First-principles data

r2SCAN+D3(BJ) gives C6H4Br2O2S (Pc) (-1% biaxial strain in the (001) plane) a longest distance from S to its first shell of neighbours of 1.725 Å and a strain normal to the (001) plane of 0.473 %.